compound  symmetry  system  functional  result
tetragonal MnRh₂Sb  -  -  DFT (r2SCAN)  C12 130.0 GPa; C13 153.9 GPa; C33 264.4 GPa; C44 84.73 GPa; largest local magnetic moment (spin contribution) 4.057 Bohr magnetons; orbital moment of the most magnetic element 0.021 Bohr magnetons
TiPdCuAu  I-4m2  -  DFT-PBEsol  C12 171.7 GPa; C13 148.2 GPa; C33 248.1 GPa; C44 76.29 GPa; largest local magnetic moment (spin contribution) 0.310 Bohr magnetons; orientationally averaged unscreened plasma frequency 3.475 eV
TiNiCo2  P4/mmm  on the lattice of TiRhCo2  DFT-PBEsol  C12 126.2 GPa; C13 121.0 GPa; C33 225.2 GPa; C44 122.4 GPa; largest local magnetic moment (spin contribution) 1.001 Bohr magnetons; ν (Hill average) 0.266